Computed values

hcp Mg (P63/mmc) by DFT (PBE) (remark: doubtful) => c-axis coefficient of thermal expansion (CTE) at 300 K 28.51 ppm/K; vs experiment: linear thermal expansion coefficient 27.1 10⁻⁶/K (hcp, along c, 288 to 308 K, direct dilatometry)